Computed values

ordered MgTe0.8S0.2 (I-4m2)
functional: r2SCAN+rVV10 and r2SCAN
remark: signs depend on the cell's orientation
d15: -9.3 pC/N
d31: -5.4 pC/N

ordered In0.5Ga0.5S0.5Se0.5 (P3m1)
functional: r2SCAN+D3(BJ)
V/N: 25 Å3/atom

Ca5 In2 (R-3m)
functional: DFT-r2SCAN
density of states at the Fermi energy: 0.15 per eV per atom

SrO2 (Pnma)
functional: HSE06+BSE
binding energy Eb of the lowest-energy direct exciton: 2.725 eV

Ag1 O6 Sb1 W1 (P-31c)
functional: DFT-r2SCAN
Vzz(Ag): 1.42 ×10²¹ V/m²
quadrupole asymmetry parameter for silver: 0.00
Vzz(W): 9.80 ×10²¹ V/m²
quadrupole asymmetry parameter for tungsten: 0.00
Vzz(Sb): 1.79 ×10²¹ V/m²
quadrupole asymmetry parameter for antimony: 0.00

Al1 Bi3 S6 (Cmc2_1)
functional: r2SCAN shifted to the HSE06 gap + SOC
refractive index along the a axis at 589 nm: 4.56
refractive index n along [010] at λ = 589 nm: 4.43
refractive index at 589 nm for light polarized along c: 4.53

Ca2 Zn1 (I4/mmm)
functional: DFT-r2SCAN
average partial charge on calcium by Bader partitioning: 1.14 e
average partial charge on zinc by Bader partitioning: -2.29 e

ordered Cu2GeSe0.5S0.5Te2 (Cm)
functional: PBEsol+D3(BJ)
calculated band-gap energy: 0.0 eV

C4 Hf5 N1 (Immm), dilute substitutional O on the N site
functional: DFT-r2SCAN
solution enthalpy at the solid solubility limit: -0.04 eV
change in volume on solute incorporation: 0.7 Å³ per solute atom

Ge1 Si1 Sn1 (P3m1), +1% biaxial strain in the (0001) plane
functional: GFN1-xTB (tight binding)
frequency of the lowest Γ-point optical mode (negative values denote imaginary frequencies): 31.16 cm⁻¹

Cd1 Li2 S4 Sn1 (Pmn2_1), no spin
functional: r2SCAN+rVV10
D_calc: 3.45 g/cm³
E_coh per atom: 3.55 eV per atom

Pd8SiSb2 (C2/m)
functional: DFT-r2SCAN
modulus of rigidity (G): 26.3 GPa
Young's modulus: 74.7 GPa
Poisson's ratio ν: 0.42
D_calc: 10.5 g/cm³
bulk modulus (K): 151 GPa
universal anisotropic index: 2.2